Calculated properties

Formula & Space group & Method & Result & measured \\
\hline
Na3Sc2(BO3)3 & #167 & r²SCAN & bandgap pressure coefficient αP 13.3 meV/GPa; calculated band-gap deformation potential dE_g/d ln V -1.45 eV; calculated rate of change of the minimum vertical gap with the natural logarithm of volume -1.45 eV; bulk modulus of elasticity 109 GPa & - \\
cubic SrSnO3 & - & r²SCAN & bandgap pressure coefficient αP 82.1 meV/GPa; calculated band-gap deformation potential dE_g/d ln V -13.7 eV; calculated rate of change of the minimum vertical gap with the natural logarithm of volume -14.3 eV; bulk modulus of elasticity 167 GPa & - \\
Tl3Co(NO2)6 & Fm-3 & r²SCAN+U & bandgap pressure coefficient αP -207 meV/GPa; calculated band-gap deformation potential dE_g/d ln V 5.69 eV; calculated rate of change of the minimum vertical gap with the natural logarithm of volume 5.29 eV; bulk modulus of elasticity 27.5 GPa & - \\
LiBaYS3 & #63 & r²SCAN & bandgap pressure coefficient αP -29.0 meV/GPa; calculated band-gap deformation potential dE_g/d ln V 1.50 eV; calculated rate of change of the minimum vertical gap with the natural logarithm of volume 0.83 eV; bulk modulus of elasticity 51.8 GPa & - \\
LaAgTa2O7 & I-4m2 & r²SCAN & bandgap pressure coefficient αP -72.2 meV/GPa; calculated band-gap deformation potential dE_g/d ln V 7.67 eV; calculated rate of change of the minimum vertical gap with the natural logarithm of volume 7.64 eV; bulk modulus of elasticity 106 GPa & - \\
C3H5ClCu2N4S & C2/c & r²SCAN+rVV10 & bandgap pressure coefficient αP 82.6 meV/GPa; calculated band-gap deformation potential dE_g/d ln V -2.29 eV; calculated rate of change of the minimum vertical gap with the natural logarithm of volume -2.26 eV; bulk modulus of elasticity 27.7 GPa & - \\
GeO2 & #5 & r²SCAN & bandgap pressure coefficient αP 46.3 meV/GPa; calculated band-gap deformation potential dE_g/d ln V -1.29 eV; calculated rate of change of the minimum vertical gap with the natural logarithm of volume -1.50 eV; bulk modulus of elasticity 27.9 GPa & GeO2 (amorphous): bulk modulus = 23.9 GPa \\
CaIr2O6 & P-31m & r²SCAN & bandgap pressure coefficient αP -12.8 meV/GPa; calculated band-gap deformation potential dE_g/d ln V 1.24 eV; calculated rate of change of the minimum vertical gap with the natural logarithm of volume 0.89 eV; d(log moment)/d(log volume) 0.29; bulk modulus of elasticity 96.9 GPa & - \\
CuMnF6 & #148 & r²SCAN+U & bandgap pressure coefficient αP 29.9 meV/GPa; calculated band-gap deformation potential dE_g/d ln V -1.07 eV; calculated rate of change of the minimum vertical gap with the natural logarithm of volume -0.23 eV; d(log moment)/d(log volume) 0.08; bulk modulus of elasticity 35.9 GPa & - \\